crystal; space group; system; functional; result; experiment
FeSbSe; P21/c; -; r²SCAN; "crystal density 7.90 g/cm³; signed distance to the hull of all other phases (positive above) 137 meV atom⁻¹; cohesive energy (E_coh) 3.38 eV atom⁻¹"; density 7.65 g/cm³ (arsenopyrite type, 298 K, X-ray density)
PdHf2Te2; I4/mmm; -; r2SCAN+rVV10; "crystal density 10.30 g/cm³; cohesive energy (E_coh) 5.23 eV atom⁻¹; density of states at the Fermi energy 0.60 per eV per atom"; -
VOCl; Pmmn; -; r2SCAN+rVV10; "crystal density 3.49 g/cm³; signed distance to the hull of all other phases (positive above) -4 meV atom⁻¹; cohesive energy (E_coh) 5.30 eV atom⁻¹"; density 3.45 g/cm³ (TiOCl type, single crystal, calculated from lattice constants, X-ray)
Ca2NiCoN2; Pmmm; -; r²SCAN; "crystal density 4.24 g/cm³; cohesive energy (E_coh) 4.58 eV atom⁻¹"; -
FeB2; Pmmn; -; r²SCAN; "crystal density 5.65 g/cm³; cohesive energy (E_coh) 5.79 eV atom⁻¹; density of states at the Fermi energy 0.18 per eV per atom"; -
TaCl; P63; spin polarization neglected; r2SCAN+rVV10; "crystal density 6.77 g/cm³; cohesive energy (E_coh) 5.35 eV atom⁻¹; density of states at the Fermi energy 0.749 per eV per atom"; -
LiV2F6; P42/mnm; -; r2SCAN+U; "crystal density 3.66 g/cm³; signed distance to the hull of all other phases (positive above) -21 meV atom⁻¹; density of states at the Fermi energy 0.25 per eV per atom"; -
Au2Hg; Cmcm; -; r²SCAN; "crystal density 17.53 g/cm³; signed distance to the hull of all other phases (positive above) 76 meV atom⁻¹; cohesive energy (E_coh) 2.38 eV atom⁻¹; density of states at the Fermi energy 0.30 per eV per atom"; -